Calculated properties

[r2SCAN+U+rVV10] RhGaFeCuO5 (space group Cmc2_1, No. 36): unit cell volume = 360.7 Å³, number of atoms in the cell = 36
[PET-OMat-S (machine-learned potential)] ordered Sn0.8Ge0.2Te (space group I4, No. 79): unit cell volume = 642.6 Å³, number of atoms in the cell = 20
[DFT (PBE)] AlInB10As12 (space group Cm): unit cell volume = 763.4 Å³, number of formula units Z = 2
[WC] GaAs: unit cell volume = 186.1 Å³, number of formula units Z = 4, volume per atom = 23.27 Å³
[AM05] Ga5PAsSb3 (space group R3m, No. 160): unit cell volume (hexagonal axes) = 773.9 Å³, number of formula units Z = 3
[MACE-MPA-0 (machine-learned potential)] NaAgS (space group I4/mmm): unit cell volume = 677.1 Å³, number of formula units Z = 8, volume per atom = 28.21 Å³
[PET-OMAD-S (machine-learned potential)] La2SrTe2F4 (space group I4/mmm, No. 139): unit cell volume = 373.6 Å³, number of formula units Z = 2
[DFT (r2SCAN)] ZnNi6Zr2 (space group C2/m, No. 12): unit cell volume = 233.6 Å³, number of formula units Z = 2
[DFT (r2SCAN)] AlTl2LiF6 (space group Fm-3m, No. 225): unit cell volume (40 atoms) = 539.6 Å³
[DFT (r2SCAN)] Pd3Au2Hg2Cd4 (space group Cmmm): unit cell volume (Z = 2) = 406.6 Å³
[DFT (PBEsol)] ordered Cd0.5Zn0.5S0.5Se0.5 (space group P3m1, No. 156): unit cell volume = 95.27 Å³, number of atoms in the cell = 4, volume per atom = 23.82 Å³
[SevenNet-0 (machine-learned potential)] GaIn5P6 (space group C2, No. 5): unit cell volume (Z = 2) = 610.3 Å³, volume per atom = 25.43 Å³